Simulation summary

Task: estimate the Boltzmann equation in r2SCAN result for HgZnTeS in R3m (remark: without scattering by electrons).
Answer: ratio of the best direction's lattice thermal conductivity to the worst's at 300 K by the Boltzmann equation in r2SCAN 1.79, lattice thermal conductivity in its worst direction at 300 K by the Boltzmann equation in r2SCAN 1.30 W/(m K) and mean lattice thermal conductivity in r2SCAN at 300 K 1.99 W/(m K)